Calculated properties

| formula | space group | functional | remark | result |
|---|---|---|---|---|
| 2H-MoSeS | P6₃mc, No. 186 | r2SCAN + SOC | The undoped crystal's own electrons and holes change the coefficient by 10 μV/K or more up to 10¹⁸ per cm³ at 900 K, and the second set's often at heavier doping and lower temperature too. Those values hang on the gap, and on giving electrons and holes the same relaxation time. r2SCAN usually makes a gap too narrow. HSE06 gives these bands a gap of 1.35 eV | undoped Seebeck coefficient with scattering by density of states (600 K) 538 μV/K; undoped Seebeck coefficient with scattering by density of states (900 K) 410 μV/K |
| CuMg₂InSe₄ | Cm, No. 8 | HSE06 + SOC | - | undoped Seebeck coefficient with scattering by density of states (600 K) -835 μV/K; undoped Seebeck coefficient with scattering by density of states (900 K) -550 μV/K |
| keutschite (AgCu₂AsS₄) | - | HSE06 + SOC | - | undoped Seebeck coefficient with scattering by density of states (600 K) -788 μV/K; undoped Seebeck coefficient with scattering by density of states (900 K) -469 μV/K |
| Ag2HgSnSeS3 | Cm | HSE06 + SOC | - | undoped Seebeck coefficient with scattering by density of states (600 K) -680 μV/K; undoped Seebeck coefficient with scattering by density of states (900 K) -442 μV/K |
| monoclinic Cu₂GeS₃ | - | HSE06 + SOC | - | undoped Seebeck coefficient with scattering by density of states (600 K) -972 μV/K; undoped Seebeck coefficient with scattering by density of states (900 K) -639 μV/K |
| Hg₃AsS₄Cl | P6₃mc, No. 186 | r2SCAN + SOC | - | undoped Seebeck coefficient with scattering by density of states (900 K) -963 μV/K |
| Fe(C₄H₄N₈)(SCN)₂·2H₂O | P1̄, No. 2 | r2SCAN + SOC | The undoped crystal's own electrons and holes change the coefficient by 10 μV/K or more up to 10¹⁹ per cm³ at 600 K and up to 10²⁰ at 900 K, and the second set's often at heavier doping and lower temperature too. Those values hang on the gap, and on giving electrons and holes the same relaxation time. r2SCAN usually makes a gap too narrow; The holes are so heavy that they may hop rather than move in bands, which the calculation assumes | undoped Seebeck coefficient with scattering by density of states (600 K) -163 μV/K; undoped Seebeck coefficient with scattering by density of states (900 K) -102 μV/K |
| SmCuPb | P6₃mc, No. 186 | HSE06 | - | undoped Seebeck coefficient with scattering by density of states (300 K) 16 μV/K; undoped Seebeck coefficient with scattering by density of states (600 K) 44 μV/K; undoped Seebeck coefficient with scattering by density of states (900 K) 55 μV/K |
| AgCuCdSiS₄ | I4̄, No. 82 | r2SCAN + SOC | The undoped crystal's own electrons and holes change the coefficient by 10 μV/K or more up to 10¹⁸ per cm³ at 900 K, and the second set's often at heavier doping and lower temperature too. Those values hang on the gap, and on giving electrons and holes the same relaxation time. r2SCAN usually makes a gap too narrow. HSE06 gives these bands a gap of 2.10 eV | undoped Seebeck coefficient with scattering by density of states (900 K) -664 μV/K |
| Y₃NTe₃ | P2₁/c, No. 14 | r2SCAN + SOC | - | undoped Seebeck coefficient with scattering by density of states (900 K) 684 μV/K |
| Y3AlC3 | Pmma | HSE06 + SOC | - | undoped Seebeck coefficient with scattering by density of states (300 K) 3 μV/K; undoped Seebeck coefficient with scattering by density of states (900 K) -6 μV/K |
| Sn₃Se₂S₂ | C2/m, No. 12 | r2SCAN + SOC | The undoped crystal's own electrons and holes change the coefficient by 10 μV/K or more up to 10¹⁸ per cm³ at 600 K and up to 10¹⁹ at 900 K, and the second set's often at heavier doping and lower temperature too. Those values, of which some even have their sign reversed, hang on the gap, and on giving electrons and holes the same relaxation time. r2SCAN usually makes a gap too narrow. HSE06 gives these bands a gap of 0.94 eV | undoped Seebeck coefficient with scattering by density of states (300 K) -905 μV/K; undoped Seebeck coefficient with scattering by density of states (600 K) -492 μV/K; undoped Seebeck coefficient with scattering by density of states (900 K) -350 μV/K |
| CaLaCuSe₂S | Cmcm, No. 63 | r2SCAN + SOC | - | undoped Seebeck coefficient with scattering by density of states (900 K) -767 μV/K |
| CuTaF₆ | R3̄, No. 148 | r2SCAN + SOC | The undoped crystal's own electrons and holes change the coefficient by 10 μV/K or more up to 10¹⁹ per cm³ at 900 K, and the second set's often at heavier doping and lower temperature too. Those values hang on the gap, and on giving electrons and holes the same relaxation time. r2SCAN usually makes a gap too narrow. HSE06 gives these bands a gap of 2.69 eV; The holes are so heavy that they may hop rather than move in bands, which the calculation assumes | undoped Seebeck coefficient with scattering by density of states (600 K) 146 μV/K; undoped Seebeck coefficient with scattering by density of states (900 K) 130 μV/K |
| HgCd₃Se₄ | P4̄3m, No. 215 | HSE06 + SOC | - | undoped Seebeck coefficient with scattering by density of states (600 K) -769 μV/K; undoped Seebeck coefficient with scattering by density of states (900 K) -505 μV/K |
| cubic BaBiO₃ | Fm3̄m, No. 225 | HSE06 + SOC | - | undoped Seebeck coefficient with scattering by density of states (300 K) -433 μV/K; undoped Seebeck coefficient with scattering by density of states (600 K) -235 μV/K; undoped Seebeck coefficient with scattering by density of states (900 K) -171 μV/K |
| BeSnAsP | I2₁2₁2₁, No. 24 | HSE06 + SOC | - | undoped Seebeck coefficient with scattering by density of states (900 K) 297 μV/K |
| pyrite-type PtSb₂ | - | r2SCAN + SOC | The undoped crystal's own electrons and holes change the coefficient by 10 μV/K or more up to 10¹⁹ per cm³ at 300 K, up to 10²⁰ at 600 K and up to 10²⁰ at 900 K, and the second set's often at heavier doping and lower temperature too. Those values hang on the gap, and on giving electrons and holes the same relaxation time. HSE06 gives these bands a gap of 0.11 eV | undoped Seebeck coefficient with scattering by density of states (300 K) -20 μV/K; undoped Seebeck coefficient with scattering by density of states (600 K) -5 μV/K; undoped Seebeck coefficient with scattering by density of states (900 K) -3 μV/K |
| BeGeAsP | Cc, No. 9 | r2SCAN + SOC | The undoped crystal's own electrons and holes change the coefficient by 10 μV/K or more up to 10¹⁸ per cm³ at 900 K, and the second set's often at heavier doping and lower temperature too. Those values hang on the gap, and on giving electrons and holes the same relaxation time. r2SCAN usually makes a gap too narrow. HSE06 gives these bands a gap of 1.33 eV | undoped Seebeck coefficient with scattering by density of states (600 K) 76 μV/K; undoped Seebeck coefficient with scattering by density of states (900 K) 10 μV/K |
| TlAs₂O₆ | P3̄1m, No. 162 | r2SCAN + SOC | - | undoped Seebeck coefficient with scattering by density of states (900 K) -808 μV/K |
| MgHg₂Se₃ | Imm2, No. 44 | HSE06 + SOC | - | undoped Seebeck coefficient with scattering by density of states (600 K) -736 μV/K; undoped Seebeck coefficient with scattering by density of states (900 K) -482 μV/K |
| Nb₃Sb₂Te₅ | I4̄3m, No. 217 | r2SCAN + SOC | The undoped crystal's own electrons and holes change the coefficient by 10 μV/K or more up to 10¹⁹ per cm³ at 900 K, and the second set's often at heavier doping and lower temperature too. Those values hang on the gap, and on giving electrons and holes the same relaxation time. r2SCAN usually makes a gap too narrow. HSE06 gives these bands a gap of 1.17 eV | undoped Seebeck coefficient with scattering by density of states (600 K) -450 μV/K; undoped Seebeck coefficient with scattering by density of states (900 K) -164 μV/K |
| CdO | P3m1, No. 156 | r2SCAN + SOC | The undoped crystal's own electrons and holes change the coefficient by 10 μV/K or more up to 10¹⁹ per cm³ at 300 K, up to 10²⁰ at 600 K and up to 10²⁰ at 900 K, and the second set's often at heavier doping and lower temperature too. Those values, of which some even have their sign reversed, hang on the gap, and on giving electrons and holes the same relaxation time. r2SCAN usually makes a gap too narrow | undoped Seebeck coefficient with scattering by density of states (300 K) -104 μV/K; undoped Seebeck coefficient with scattering by density of states (600 K) -56 μV/K; undoped Seebeck coefficient with scattering by density of states (900 K) -42 μV/K |
| NaMgAs | P4/nmm | HSE06 + SOC | - | undoped Seebeck coefficient with scattering by density of states (900 K) -923 μV/K |